Computed values

Calculations on CuCrO$_{2}$ [P6$_{3}$/mmc, hexagonal] with r2SCAN+U yield a gain of a spin spiral over the lowest collinear order of 0.6 meV per magnetic atom, a period of the spin spiral of 4 Å, an angle from collinear of the spiral's nearest spins that turn of 60 ° and a twist of the spin spiral of 808 ° per nm.